| Crystal | Symmetry | System | Method | Remark | Result |
|---|---|---|---|---|---|
| BaO3 | P-421m | - | HSE06 hybrid DFT | - | calculated smallest direct band-gap energy E_g,dir 4.26 eV; calculated energy gap including spin-orbit interaction 4.25 eV; ρ_calc 5.268 g/cm3; energy relative to the most stable decomposition products 151 meV per atom |
| C12H12Br2CdN2O2 | P-1, no. 2 | holes in the valence band | HSE06 + SOC | The holes are so heavy that they may hop rather than move in bands, which the calculation assumes | S at carrier concentration 1e+18 cm⁻³ and T = 300 K 700 μV/K; S at carrier concentration 1e+19 cm⁻³ and T = 300 K 502 μV/K; S at carrier concentration 1e+20 cm⁻³ and T = 300 K 304 μV/K; S at carrier concentration 1e+21 cm⁻³ and T = 300 K 113 μV/K |
| W2Mo6Cr | P-3m1, no. 164 | - | r2SCAN meta-GGA | - | Drude plasma energy ħΩ_p 4.60 eV; r.m.s. Fermi speed 4.83 ×10⁵ m/s; bulk resistivity × electron mean free path 12.4 ×10⁻¹⁶ Ω m²; smallest principal plasma frequency 4.38 eV; maximum Drude plasma frequency 5.00 eV; best-axis ρλ 10.7 ×10⁻¹⁶ Ω m² |
| Ti5FeIr6 | Immm, no. 71 | - | r2SCAN + SOC | - | spin contribution to the magnetization 0.13 T |
| Hf7OsO16 | Fm-3m, no. 225 | - | r2SCAN0 | - | net magnetic moment μ 0.00 μB/atom |
| SrAgSeF | P4/nmm | - | r2SCAN meta-GGA | - | C11 110 GPa; C12 34.3 GPa; C13 44.0 GPa; C33 72.9 GPa; C44 32.2 GPa; C66 26.5 GPa |
| tetragonal Pt2Si(112) on rhombohedral MoS2(0001) | - | - | r2SCAN+rVV10 | - | d_min (film–substrate) 2.44 angstrom; interface dipole barrier 0.42 eV |
| FrPdIO6 | P312, no. 149 | - | r2SCAN meta-GGA | - | average electron effective mass 2.90 m_e |